TiZnZr (I4mm)
functional: r2SCAN+SOC
unit cell volume (6 atoms): 109.5 Å³

Ni3Pd2 (I4/mmm)
functional: SevenNet-0 (machine-learned potential)
remark: doubtful: it relaxed to a cell whose proportions differ from the given one's by over 8%
unit cell volume: 127.8 Å³
number of atoms in the cell: 10
volume per atom: 12.78 Å³

Ir2NiAg2Cu7 (Pmm2)
functional: MACE-MPA-0 (machine-learned potential)
volume of the conventional unit cell: 160.4 Å³
number of formula units Z: 1

Cu5In3O4 (C2/m)
functional: PBE
volume of the unit cell: 425.3 Å³
number of atoms in the cell: 24

Hg3SeTe3Zn (Pmm2)
functional: HISS
unit-cell volume: 251.5 Å³
number of atoms in the cell: 8

Ba19In9N9 (C2/m)
functional: r2SCAN+rVV10
unit cell volume: 4524 Å³
number of atoms in the cell: 148

Sr2GeO4 (Fddd)
functional: MACE-MPA-0 (machine-learned potential)
volume of the unit cell (56 atoms): 932.2 Å³

MgGeN2 (magnesium germanium nitride) (R-3m)
functional: PW91
unit cell volume (hexagonal axes): 116.6 Å³
number of formula units Z: 3

Br2Cs2I4Nb (C2/m)
functional: PBEsol
cell volume: 695.2 Å³
number of atoms in the cell: 18

InS3SbSe (P1)
functional: PBEsol
volume of the conventional unit cell (Z = 1): 165.7 Å³

InAl2CrS6 (C2/c)
functional: r2SCAN
unit-cell volume (40 atoms): 807.6 Å³

CSY2 (P63/mmc)
functional: HSE06
unit-cell volume (Z = 4): 304.0 Å³
volume per atom: 19.00 Å³

C2N2S2Zn (I-4)
functional: r2SCAN
unit-cell volume: 579.6 Å³
number of formula units Z: 4

NaPb3 (Pm-3m)
functional: PBE+D3(BJ)
conventional cell volume: 114.2 Å³
number of atoms in the cell: 4

Al2Au2Ba (I4/mmm)
functional: r2SCAN
cell volume V (10 atoms): 234.6 Å³

Cu3MnTe4 (P-43m)
functional: r2SCAN+rVV10
volume of the unit cell: 190.4 Å³
number of atoms in the cell: 8
volume per atom: 23.80 Å³

Mg2MnO6V (P4/mmm)
functional: PET-OMat-S (machine-learned potential)
volume of the conventional unit cell (10 atoms): 108.1 Å³
volume per atom: 10.81 Å³

AlGa2InO6 (R3)
functional: r2SCAN
conventional cell volume (hexagonal axes): 300.2 Å³
number of atoms in the cell: 30

tellurium-I
functional: PBEsol
volume of the unit cell (3 atoms): 96.09 Å³
volume per atom: 32.03 Å³

body-centered cubic strontium
functional: PET-OMat-S (machine-learned potential)
cell volume V: 107.6 Å³
number of atoms in the cell: 2

spinel NiRh2S4
functional: PBEsol
unit-cell volume (56 atoms): 879.2 Å³

FeGa3 (iron trigallide) (P42/mnm)
functional: r2SCAN
unit cell volume: 248.3 Å³
number of atoms in the cell: 16
volume per atom: 15.52 Å³

Cs4Pt3S5 (R-3c)
functional: r2SCAN
cell volume V (hexagonal axes, Z = 12): 4429 Å³
volume per atom: 30.76 Å³

elpasolite Cl6Cs2NaTb
functional: PBEsol
cell volume (40 atoms): 1217 Å³

Ba2O6PtSi (C2/c)
functional: r2SCAN
volume of the conventional unit cell (Z = 4): 598.8 Å³
volume per atom: 14.97 Å³

Nb2VRu6Zn3 (Immm)
functional: HSE06
conventional cell volume (24 atoms): 335.3 Å³

FrScO2 (P63/mmc)
functional: HSE03+SOC
conventional cell volume: 134.7 Å³
number of atoms in the cell: 8

Rb4SnS4 (P-43m)
functional: PBEsol
unit cell volume (9 atoms): 297.2 Å³
volume per atom: 33.03 Å³

Ba2CuO3 (Immm)
functional: LDA
unit cell volume (12 atoms): 194.9 Å³

C13H8ClNO4 (Cc)
functional: r2SCAN+rVV10
volume of the conventional unit cell: 1177 Å³
number of formula units Z: 4

Cu5Co3Ni6 (Cm)
functional: r2SCAN
cell volume (Z = 2): 305.5 Å³
volume per atom: 10.91 Å³

Bi2GeSeTe3 (Imm2)
functional: PBEsol
volume of the unit cell (14 atoms): 444.1 Å³